Formula & Symmetry & Case & Method & Thermoelectric power (TEP) at 600 K with doping of 1e+18 per cubic centimetre [μV K⁻¹] & Thermoelectric power (TEP) at 600 K with doping of 1e+19 per cubic centimetre [μV K⁻¹] & Thermoelectric power (TEP) at 600 K with doping of 1e+20 per cubic centimetre [μV K⁻¹] & Thermoelectric power (TEP) at 600 K with doping of 1e+21 per cubic centimetre [μV K⁻¹] \\
\hline
hexagonal Be$_4$NaSbO$_7$ & P6$_3$mc & n-type carriers & r2SCAN with spin–orbit coupling & -575 & -380 & -202 & -66 \\